First-principles data

1. Cu-Co-Ga compound Cu2CoGa in F-43m: DFT (r2SCAN) nearest neighbours (Cu–Co) 2.50 Å, nearest neighbours (Cu–Ga) 2.50 Å
2. scandium manganese indium carbide Sc4Mn2In3C3 in C2/c: DFT (r2SCAN) largest spin moment within a sphere 2.99 μB, best other order less best altermagnet -260 meV per magnetic atom
3. La2Fe2O5S2 in C2/m: DFT (r2SCAN) field gradient Vzz (S) 27.0 ×10²¹ V/m², field gradient's asymmetry (S) 0.08, quadrupole coupling size (S) 45.2 MHz, highest NQR line (S) 22.6 MHz
4. sodium tantalum oxide NaTa3O8 in Ibam, substitutional manganese impurity at the tantalum site, lattice site 8j, frac. coords. 0.24 0.26 0, grown under conditions where the defect forms most readily: r²SCAN with HSE06 band edges formation energy with Fermi level at valence band top (charge 0) 2.29 eV, formation energy with Fermi level at valence band top (charge -1) 3.50 eV, formation energy with Fermi level at valence band top (charge -2) 6.04 eV, formation energy with Fermi level at valence band top (charge -3) 9.67 eV
5. cesium iron oxide Cs4FeO3 in P-1: r²SCAN+U+rVV10 elastic constant (C44) 7.3 GPa, elastic constant (C55) 10.2 GPa, elastic constant (C66) 11.6 GPa, elastic constant (C14) 1.8 GPa, elastic constant (C15) 4.8 GPa, elastic constant (C16) -3.6 GPa
6. K2TiSb2S6 in C2/m: r²SCAN+rVV10 formation energy -1.0 eV per atom
7. Na2Ga2GeO6 in C2/m, germanium-on-gallium antisite defect: r²SCAN with HSE06 band edges (remark: further charges may be stable) unpaired electrons (charge +1) 0.00, unpaired electrons (charge 0) 1
8. BiPdSbO6 in P312, at 300 kelvin: DFT (r2SCAN) lattice thermal conductivity 7.1 W/(m K), isotopically pure lattice thermal conductivity 7.1 W/(m K), lattice thermal conductivity in 100 nm grains 5.0 W/(m K), lattice thermal diffusivity 3.0 mm²/s, isochoric heat capacity 2.39 MJ/(m³ K), heat capacity weighted anharmonic linewidth percent of frequency 1.0
9. ordered BaAl0.5Ga1.5O4 in P3: DFT-PBEsol volume 15 Å³ per atom
10. I41/amd HfSiO4(110) on Pnma LaBO3(011): r²SCAN+rVV10 with HSE06 band edges valence offset (film less substrate) -3.97 eV, conduction offset (film less substrate) -3.41 eV
11. Mg-Ag-In compound Mg3AgIn in Pm-3m, neutral vacancy on the magnesium sublattice (14-fold site), supercell of 30 atoms: DFT (r2SCAN) mean outward shift of the defect site's first shell of neighbours -0.100 Å, largest shift of a host atom 0.334 Å
12. CaLaCuSe3 in Cmcm: r²SCAN+rVV10 (remark: without LO-TO splitting) highest zone-center phonon frequency 197 cm⁻¹
13. Al0.625Mo0.375P in F-43m, random alloy: DFT (r2SCAN) (remark: The cell didn't keep the structure that is given, since its atoms lie 0.36 Å (rms) from their sites, so its values are those of a distorted form) mixing energy 62.5 meV/atom, interaction parameter 0.533 eV per shared site, density 3.49 g/cm³, volume above Vegard's law -2.2 %
14. cesium manganese fluoride Cs2MnF6 in Fm-3m: hybrid DFT (HSE06) calculated least direct gap 5.76 eV
15. magnesium oxide MgO in P63mc: DFT (r2SCAN) rms displacement along one axis at 0 K (Mg) 0.049 Å, rms displacement along one axis at 0 K (O) 0.054 Å
16. promethium bismuth plutonium oxide PmBi2PuO8 in C2/m: DFT (r2SCAN) volume 17 Å³ per atom
17. strontium gold zinc silicide Sr2Au4ZnSi3 in P-4m2, neutral silicon-on-gold antisite defect (site 1 of 3), supercell of 30 atoms: DFT (r2SCAN) density of states within about 0.4 eV of the Fermi level 0.362 states/eV per atom
18. C9H4OF4 in P1: r²SCAN+rVV10 mean electron effective mass 3.70 electron masses
19. CsIF6 in R-3: r²SCAN with spin–orbit coupling valence spin splitting 0.00 meV, valence spin splitting coefficient α 0.00 eV Å, conduction spin splitting 0.00 meV, conduction spin splitting coefficient α 0.00 eV Å
20. strontium palladium tungsten oxide SrPdWO6 in P312: DFT (r2SCAN) nearest neighbours (W–O) 1.92 Å, nearest neighbours (Pd–O) 2.00 Å, nearest neighbours (Sr–O) 2.53 Å
21. Y-Pt-Al compound YPt4Al in Cmmm: DFT (r2SCAN) plasma frequency 4.66 eV, rms Fermi velocity 6.92 ×10⁵ m/s, resistivity times mean free path 16.7 ×10⁻¹⁶ Ω m², lowest plasma frequency 3.96 eV, highest plasma frequency 5.35 eV, resistivity times mean free path along best axis 13.3 ×10⁻¹⁶ Ω m²
22. AgInTeS in Cc, substitutional samarium impurity at the silver site: r²SCAN+rVV10 with HSE06 band edges (remark: further charges may be stable) zero phonon line (hole capture at charge 0) 0.87 eV, relaxation energy (hole capture at charge 0) 0.46 eV, mean phonon energy (hole capture at charge 0) 15 meV, lower bound on the Huang Rhys factor (hole capture at charge 0) 30.2, classical barrier to nonradiative capture (hole capture at charge 0) 0.09 eV, emission peak if radiative (hole capture at charge 0) 0.41 eV
23. barium cadmium oxide BaCdO2 in Pnma: r²SCAN with spin–orbit coupling valence spin splitting 0.00 meV, valence spin splitting coefficient α 0.00 eV Å, conduction spin splitting 0.00 meV, conduction spin splitting coefficient α 0.00 eV Å
24. V6RhCu in Pm-3: r²SCAN with the coupling to phonons Sommerfeld coefficient γ in r2SCAN 26.78 mJ/(mol K²)
25. C12H9BrO in Cc: r²SCAN+rVV10 hole mass (at 5° from a) 3.9 m_e, hole mass (at 5° from the normal to the ab plane) 17 m_e, hole mass (along b) 32 m_e
26. lanthanum yttrium chromium nitride LaYCrN4 in P21/m, CB electrons: HSE06 with spin–orbit coupling Seebeck coefficient at 600 K (doping 1e+18 per cm³) -680 μV/K, Seebeck coefficient at 600 K (doping 1e+19 per cm³) -481 μV/K, Seebeck coefficient at 600 K (doping 1e+20 per cm³) -283 μV/K, Seebeck coefficient at 600 K (doping 1e+21 per cm³) -93 μV/K
27. Co2Fe3V(PO4)6 in P1: hybrid DFT (HSE06) calculated least direct gap 2.12 eV
28. NpCoGe in P-1: DFT (r2SCAN) volume 19 Å³ per atom
29. Fe6B2P in Immm: DFT (r2SCAN) states at the Fermi level 0.53 per eV per atom
30. KAg2SbS4 in I-42m, neutral vacancy on the antimony sublattice, Sb-rich conditions: r²SCAN+rVV10 (remark: ends as S on Sb's site beside a vacancy of S) formation energy 2.6 eV
31. Heusler Pd2MnAl in Fm-3m: DFT (r2SCAN) unscreened plasma energy of free electrons 7.38 eV, lowest plasmon 15.39 eV, plasmonic quality −ε1/ε2 at 633 nm 0.77, sunlight absorbed by an opaque piece 32 %, daylight through a 10 nm film 46 %, mean interband ε2 from 800 to 2500 nm 7.1
32. Bi2MgSe4 in R-3m, at 300 K: r²SCAN+rVV10 median speed (heat carriers along the worst direction) 1.6 km/s, median lifetime (heat carriers along the worst direction) 110 ps